[r²SCAN+rVV10] monolayer α-In2Se3 (octahedral In down) on Ir(100) (remark: the sheet didn't stay whole): unrelaxed work of separation W_sep = 2.25 J/m2, interfacial spacing = 2.21 Å, contact work function = 5.74 eV, vacuum level (VL) shift due to the added sheet = -1.67 eV
[r²SCAN+rVV10] monolayer PtS2 on Td-MoTe2: unrelaxed work of separation W_sep = 0.311 J/m2, interfacial spacing = 3.109 Å, contact work function = 4.792 eV, vacuum level (VL) shift due to the added sheet = 0.225 eV
[r²SCAN+rVV10] monolayer Bi2Te3 on ZrTe2: unrelaxed work of separation W_sep = 0.253 J/m2, interfacial spacing = 3.56 Å, contact work function = 4.95 eV, vacuum level (VL) shift due to the added sheet = -0.0849 eV
[r²SCAN+rVV10] 1L Bi2Se3 contacted by Ti3C2Cl2: unrelaxed work of separation W_sep = 0.245 J/m2, interfacial spacing = 3.361 Å, contact work function = 4.421 eV, vacuum level (VL) shift due to the added sheet = 0.366 eV
[r²SCAN+rVV10] 1L phosphorene contacted by Pd(111) (remark: the sheet didn't stay whole): unrelaxed work of separation W_sep = 2.84 J/m2, interfacial spacing = 1.96 Å, contact work function = 5.35 eV, vacuum level (VL) shift due to the added sheet = -0.774 eV
[r²SCAN+rVV10] 1L BiOBr contacted by Ag(100): unrelaxed work of separation W_sep = 0.427 J/m2, interfacial spacing = 2.87 Å, contact work function = 4.29 eV
[r²SCAN+rVV10] 1L BiOBr contacted by IrO2(110) (remark: the sheet didn't stay whole): unrelaxed work of separation W_sep = 0.707 J/m2, interfacial spacing = 1.888 Å, contact work function = 5.978 eV, vacuum level (VL) shift due to the added sheet = -1.168 eV
[r²SCAN+rVV10] 1L BiOCl contacted by TaS2: unrelaxed work of separation W_sep = 0.230 J/m2, interfacial spacing = 3.23 Å, contact work function = 6.08 eV, vacuum level (VL) shift due to the added sheet = -0.0535 eV